[rev-vdW-DF2] SnC (P63/mmc): cell volume = 82.80 Å³, number of atoms in the cell = 4
[SevenNet-0 (machine-learned potential)] ZnMgSr2 (Fm-3m, #225): cell volume = 534.7 Å³, number of formula units Z = 4
[r2SCAN meta-GGA] SiGe (R-3m, #166): cell volume (hexagonal axes) = 256.3 Å³, number of formula units Z = 6, volume per atom = 21.36 Å³
[CHGNet 0.3.0 (machine-learned potential)] CrRb3O4 (I-42m, #121): cell volume (16 atoms) = 345.5 Å³, volume per atom = 21.59 Å³
[optB86b-vdW] Ag3Na2RbP2 (R-3m, #166): cell volume (hexagonal axes) = 562.8 Å³, number of formula units Z = 3
[PBE+U] Ba2MnTcO6 (I4/mmm): cell volume (Z = 2) = 277.8 Å³, volume per atom = 13.89 Å³
[r2SCAN meta-GGA] Al2Be7SiB2O15 (R3m, #160): cell volume (hexagonal axes) = 653.7 Å³, number of formula units Z = 3
[r2SCAN+rVV10] CuAgI2 (I-42d, #122): cell volume = 485.8 Å³, number of atoms in the cell = 16
[r2SCAN+D4] Ag6AsPO6 (R3, #146): cell volume (hexagonal axes, 42 atoms) = 573.2 Å³
[rev-vdW-DF2] ordered Cd0.75Zn0.25Te (P3m1, #156): cell volume (8 atoms) = 275.8 Å³, volume per atom = 34.48 Å³
[r2SCAN meta-GGA] WHg3O5 (P3m1, #156): cell volume = 151.9 Å³, number of atoms in the cell = 9
[r2SCAN meta-GGA] AlInSc2N4 (R3m, #160): cell volume (hexagonal axes) = 263.3 Å³, number of formula units Z = 3
[r2SCAN+rVV10] Cs3Ge2Br7 (I4/mmm, #139): cell volume = 862.8 Å³, number of formula units Z = 2
[r2SCAN meta-GGA] CdTi (P4/nmm, #129): cell volume = 75.01 Å³, number of atoms in the cell = 4, volume per atom = 18.75 Å³
[PET-OMat-S (machine-learned potential)] VNbTi2O8 (Immm, #71): cell volume = 268.1 Å³, number of atoms in the cell = 24
[SevenNet-l3i5 (machine-learned potential)] Ti8C5 (R-3m): cell volume (hexagonal axes) = 486.2 Å³, number of atoms in the cell = 39
[DFT (PBEsol)] Ag4YLa3Te8 (P1, #1): cell volume = 486.8 Å³, number of formula units Z = 1
[r2SCAN meta-GGA] TaS4 (P4/mcc, #124): cell volume (10 atoms) = 188.3 Å³
[r2SCAN meta-GGA] Ga2Cu3Pd3 (Pmmm, #47): cell volume = 107.2 Å³, number of formula units Z = 1
[DFT (PBEsol)] CsCl-type AlIr: cell volume = 26.67 Å³, number of atoms in the cell = 2, volume per atom = 13.34 Å³
[optPBE-vdW] Cs2Mg2SbBi (P4mm, #99): cell volume (6 atoms) = 228.4 Å³
[r2SCAN+D3(BJ)] SnCd3SeTe3 (R3m, #160): cell volume (hexagonal axes) = 842.3 Å³, number of formula units Z = 3
[PET-MAD-S 1.6+D3(BJ) (machine-learned potential)] ordered Mg0.2Zn0.8S0.6Se0.4 (R3m, #160): cell volume (hexagonal axes, 30 atoms) = 633.2 Å³
[HISS] MgCr2SnO6 (R3): cell volume (hexagonal axes) = 307.3 Å³, number of formula units Z = 3, volume per atom = 10.24 Å³